Calculated properties

## Cs₂LaInBr₆ in #14
r2SCAN+rVV10 results
energy of formation: -1.9 eV per atom

## Zr2Si3Ge in Amm2
r2SCAN results
energy of formation: -0.6 eV per atom

## Y3PdGa2 in P4/mmm
r2SCAN results
energy of formation: -0.8 eV per atom

## AuAsSe in #62
r2SCAN results
energy of formation: 0.0 eV per atom

## SmMnSi in #129
PBEsol results
energy of formation: -0.5 eV per atom

## Zr₂MoGe₂ in #127
r2SCAN results
energy of formation: -0.7 eV per atom

## La₂CrO₆ in #15
r2SCAN results
energy of formation: -3.0 eV per atom

## Sc₃TeSe in #11
HSE06 results
remark: doubtful: it includes the strain energy of another functional's geometry
energy of formation: -1.2 eV per atom

## HfMnCu₄ in #216
r2SCAN results
energy of formation: -0.1 eV per atom

## VPd2Cu in P4/mmm
HSE06 results
remark: doubtful: it includes the strain energy of another functional's geometry
energy of formation: -0.2 eV per atom

## ordered FeTe₀.₇₅Se₀.₂₅ in #1
r2SCAN+rVV10 results
energy of formation: -0.2 eV per atom

## Fe₃Al₂B₂ in #10
r2SCAN results
energy of formation: -0.3 eV per atom

## ordered HgS₀.₇₅Se₀.₂₅ in #31
HSE06 results
energy of formation: -0.3 eV per atom

## ordered PbSnS₁.₅Te₀.₅ in #25
r2SCAN results
energy of formation: -0.5 eV per atom

## C₁₆H₉ClO₄ in #2
r2SCAN+rVV10 results
energy of formation: -0.2 eV per atom

## YNaGe₂S₄ in #10
SCAN+rVV10 results
energy of formation: -1.1 eV per atom

## Co₅Cu₂ in #156
PET-OMat-S (machine-learned potential) results
energy of formation: 0.1 eV per atom

## Sc₄PS₄ in #87
r2SCAN results
energy of formation: -2.0 eV per atom

## Sc₄Os₃Ru₃Co₂ in #166, 2:2 superlattice
BEEF-vdW results
remark: doubtful: it includes the strain energy of another functional's geometry
energy of formation: -0.3 eV per atom

## 1T-TiSe₂ in #164
vdW-DF-cx results
energy of formation: -1.2 eV per atom

## NdIr₂Si₂ in #129
r2SCAN results
energy of formation: -1.1 eV per atom

## ZrFeCoSi in #93
PBEsol results
energy of formation: -0.4 eV per atom

## Sr5CaO6 in C2/m
HSE06 results
energy of formation: -2.8 eV per atom

## Ge₄SPoTe₂ in #42
MS-B86bl results
remark: doubtful: it includes the strain energy of another functional's geometry
energy of formation: 0.0 eV per atom

## YMg₁₁ in #141
r2SCAN results
energy of formation: 0.0 eV per atom

## Cu₂HgSnS₂Se₂ in #42
PBEsol results
energy of formation: -0.3 eV per atom

## Mg₃AsCl₃ in #221
r2SCAN+D3(BJ) results
energy of formation: -1.7 eV per atom

## TiTaO₄ in #88
r2SCAN+U results
energy of formation: -3.2 eV per atom

## Ir₂FeSi in #63
r2SCAN results
energy of formation: -0.4 eV per atom

## thortveitite-type In₂Si₂O₇
TM results
energy of formation: -2.4 eV per atom

## Ti4Zn2CN in P-3m1
r2SCAN results
energy of formation: -0.9 eV per atom

## YRuIn5 in P4/mmm
r2SCAN results
energy of formation: -0.4 eV per atom